{"compound": "(0 0 1)-oriented ordered Ge₀.₄₃₇₅Si₀.₅₆₂₅ surface", "space_group": "Pm, monoclinic", "system": "terminated by 4 Ge, with 4 Si beneath, from the bulk band edges", "method": "DFT-HSE06", "surface electron affinity χ [eV]": 4.10}
{"compound": "(0 1 1)-oriented KCuZrSe₃ surface", "space_group": "Cmcm, orthorhombic", "system": "Cu-terminated, with 2 Se beneath, from the bulk band edges", "method": "DFT-r2SCAN", "surface electron affinity χ [eV]": 4.32}
{"compound": "Ca4CoO6", "space_group": "R-3c", "system": "(11-20) surface, ending in 2 Ca over 2 O, from the bulk band edges", "method": "DFT-HSE06", "surface electron affinity χ [eV]": 2.03}
{"compound": "(10-10)-oriented NaSrBi surface", "space_group": "P-62m, hexagonal", "system": "14.4 Å film", "method": "WC", "surface electron affinity χ [eV]": 2.02}
{"compound": "(0 0 1)-oriented Ag₂MgSiTe₄ surface", "space_group": "I-42m, tetragonal", "system": "terminated by half a layer of Ag, with 2 Te beneath, from the bulk band edges", "method": "r2SCAN+rVV10", "surface electron affinity χ [eV]": 3.89}
{"compound": "(0 1 0)-oriented Li₂TaO₃ surface", "space_group": "C2/m, monoclinic", "system": "13.2 Å film", "method": "TASK", "surface electron affinity χ [eV]": 2.07}
{"compound": "(1 1 2)-oriented Cu₂MgSiSe₂S₂ surface", "space_group": "Fmm2, orthorhombic", "system": "Cu₂SeS-terminated, with MgSiSeS beneath, from the bulk band edges", "method": "DFT-HSE06", "surface electron affinity χ [eV]": 3.68}
{"compound": "TlCuZrSe3", "space_group": "Cmcm", "system": "(110) surface, 7.4 Å film", "method": "DFT-PBEsol", "surface electron affinity χ [eV]": 4.08}
{"compound": "InGa2PSb2", "space_group": "Cm", "system": "(010) surface, 4.2 Å film", "method": "DFT (LDA)", "surface electron affinity χ [eV]": 3.84}
{"compound": "(0 0 1)-oriented scheelite-type LiBiF₄ surface", "system": "terminated by 2 F, with LiBi beneath, from the bulk band edges", "method": "DFT-HSE06", "surface electron affinity χ [eV]": 2.75}
{"compound": "(11-20)-oriented CaHgBr₂ surface", "space_group": "R-3m, rhombohedral", "system": "10.4 Å film", "method": "DFT-PBEsol", "surface electron affinity χ [eV]": 2.73}
{"compound": "cobaltite (CoAsS)", "system": "(0 0 1) surface plane, S-terminated, with Co beneath, from the bulk band edges", "method": "DFT-HSE06", "surface electron affinity χ [eV]": 3.82}
{"compound": "(0 1 1)-oriented β-CaP₂O₆ surface", "system": "O-terminated, with O (out of CaO), Ca, Ca (out of CaO), PO₃, 2 O, P and 3 O beneath, from the bulk band edges", "method": "DFT-r2SCAN", "surface electron affinity χ [eV]": 1.57}
{"compound": "(1 1 0)-oriented K₂Nd(NO₃)₅·2H₂O surface", "space_group": "Fdd2, orthorhombic", "system": "terminated by O (out of O₃H), with O, NO (out of NO₂), half a layer of N, O (out of NO₂), OH, O₂H, K, NO₂, O₂H (out of O₃H) and O₂H beneath, from the bulk band edges", "method": "DFT-r2SCAN", "remark": "4f levels left out", "surface electron affinity χ [eV]": 3.56}
{"compound": "(1 0 0)-oriented Zr₂O(AsO₄)₂ surface", "space_group": "C2/m, monoclinic", "system": "ZrO₃-terminated, with O beneath, from the bulk band edges", "method": "DFT-r2SCAN", "surface electron affinity χ [eV]": 2.43}
{"compound": "MoSe2", "space_group": "P-6m2", "system": "(0001) surface, ending in Se over Mo, from the bulk band edges", "method": "DFT-HSE06", "surface electron affinity χ [eV]": 3.84}